InSiTe₃ (R3̄, #148), temperature: 600, bands: hse06, carriers: electrons, doping: 19 by AMSET without the carriers' screening of phonons (r2SCAN's bands fitted to HSE06's, with spin-orbit coupling) -> Fröhlich scattering rate for electrons in the pristine material at 600 K 118.4 per ps, AMSET thermopower at n = 10¹⁹ cm⁻³ and T = 600 K -424 uV/K